Simulation summary

r2SCAN predicts that calcium tetrafluoroborate (space group P4/nnc, No. 126) has a strain at the best match to Ge(001) that keeps its symmetry of 4.5 %, a smallest cell that fits Ge(001) within 2% of 145 Å², a strain at the best simple match to Ge(001) that keeps its symmetry of 4.5 % and a strain at the best simple match to Ge(001) of 4.5 %.